* LaGaTe2 (No. 166): r2SCAN+rVV10 absolute value of the nuclear quadrupole coupling constant of gallium 1.62 MHz, maximum gallium nuclear quadrupole resonance (NQR) frequency 0.810 MHz, tellurium electric field gradient (V_zz) 2.60 ×10²¹ V/m², EFG asymmetry (Te) 0.00
* HfMo3Fe8 (No. 156): r²SCAN average QTAIM charge of Hf 1.50 e, average QTAIM charge of Mo 0.19 e, average QTAIM charge of Fe -0.26 e
* Tb4O4S3 (No. 38): r2SCANh static k value 15.6
* SnGe2O6 (No. 162): r²SCAN mass density 6.538 g/cc, average nearest-neighbor distance 1.909 Å, lattice parameter a 4.882 Å, c-axis lattice parameter 4.430 Å, average of the 6 shortest interatomic distances from the Sn site 2.092 Å
* amorphous Si90Y10 oxynitride with 17% N: a learned potential ρ 2.661 g/cc, number of atoms per unit volume 71.933 atoms/nm³, average coordination number of the cations 4.201
* BaCuF6 (No. 166): r²SCAN average QTAIM charge of Ba 1.78 e, average QTAIM charge of Cu 1.83 e, average QTAIM charge of F -0.60 e
* C16H20Br6N6O2Re (P-1): r2SCAN+rVV10 average on-site plus induced spin moment μ_s per Re 3 μB
* ScCrC2 (No. 194): r²SCAN mass density 4.83 g/cc, E_hull (compound itself excluded from the hull) 3 meV/atom, cohesive energy (E_coh) 6.07 eV per atom, DOS(E_F) 0.37 per eV per atom